DFT results

Bi2O6PdZn [P21/c]; r²SCAN; mean atomic volume: 12.5 Å³ per atom
CaC2-type BaO2; GGA-PBEsol; net spin moment: 0.00 μB per atom